Calculated properties

| crystal | symmetry | case | theory | remark | result |
|---|---|---|---|---|---|
| Al<sub>2</sub>TeSe<sub>2</sub> | #109 | N<sub>Se</sub> | r2SCAN+rVV10 with HSE06 band edges | further charges may be stable | no. of unpaired e⁻ (charge 0) 1; no. of unpaired e⁻ (charge -1) 0.00 |
| BiMg<sub>2</sub>O<sub>2</sub>(PO<sub>4</sub>) | #62 | O<sub>i</sub> | r2SCAN with HSE06 band edges | further charges may be stable | no. of unpaired e⁻ (charge +1) 1; no. of unpaired e⁻ (charge 0) 0.00; no. of unpaired e⁻ (charge -2) 0.00 |